We ran r²SCAN on rhombohedral Ag6ClFSe2 (R3, No. 146) and found that its average Bader volume of Ag is 18.6 Å^3, its average Bader volume of Se is 25.3 Å^3, its average Bader volume of Cl is 25.6 Å^3 and its average Bader volume of F is 12.7 Å^3.

When monoclinic Ag2O7S2 (C2/m, No. 12) is calculated with r²SCAN, the average Bader volume of Ag is 20.0 Å^3, the average Bader volume of S is 3.7 Å^3 and the average Bader volume of O is 15.1 Å^3.

When tetragonal Al2AuTc (P4/mmm, No. 123) is calculated with r²SCAN, the average Bader volume of Tc is 22.5 Å^3, the average Bader volume of Au is 23.6 Å^3 and the average Bader volume of Al is 5.9 Å^3.

We ran r²SCAN+rVV10 on orthorhombic Au2CsSbSe4 (I222, No. 23) and found that its average Bader volume of Cs is 37.9 Å^3, its average Bader volume of Au is 29.5 Å^3, its average Bader volume of Sb is 22.0 Å^3 and its average Bader volume of Se is 33.8 Å^3.

When tetragonal La8SbSi5 (I-4, No. 82) is calculated with r²SCAN, the average Bader volume of La is 24.9 Å^3, the average Bader volume of Si is 35.4 Å^3 and the average Bader volume of Sb is 40.6 Å^3.

When orthorhombic GeLa (Cmcm, No. 63) is calculated with r²SCAN, the average Bader volume of La is 25.8 Å^3 and the average Bader volume of Ge is 28.3 Å^3.

When monoclinic Mg6Zn5 (C2/m, No. 12) is calculated with r²SCAN, the average Bader volume of Mg is 7.4 Å^3 and the average Bader volume of Zn is 31.8 Å^3.

We ran r²SCAN+rVV10 on monoclinic Li2NpTe4Tl2 (C2/m, No. 12) and found that its average Bader volume of Li is 3.9 Å^3, its average Bader volume of Tl is 32.6 Å^3, its average Bader volume of Np is 22.4 Å^3 and its average Bader volume of Te is 45.3 Å^3.

We ran r²SCAN on tetragonal CaGe2IrZn (I-4m2, No. 119) and found that its average Bader volume of Ca is 13.6 Å^3, its average Bader volume of Ir is 23.8 Å^3, its average Bader volume of Zn is 13.6 Å^3 and its average Bader volume of Ge is 19.9 Å^3.

When tetragonal Cl2Fe2O4Sr3 (I4/mmm, No. 139) is calculated with r²SCAN+U, the average Bader volume of Sr is 16.6 Å^3, the average Bader volume of Fe is 11.5 Å^3, the average Bader volume of O is 13.5 Å^3 and the average Bader volume of Cl is 28.3 Å^3.

When tetragonal ordered Pd3In0.5Al0.5 (P4/mmm, No. 123) is calculated with r²SCAN, the average Bader volume of Pd is 16.7 Å^3, the average Bader volume of In is 14.6 Å^3 and the average Bader volume of Al is 7.2 Å^3.

We ran r²SCAN+rVV10 on NaPb2GaBr6 (R3) and found that its average Bader volume of Na is 9.7 Å^3, its average Bader volume of Pb is 25.6 Å^3, its average Bader volume of Ga is 24.2 Å^3 and its average Bader volume of Br is 41.2 Å^3.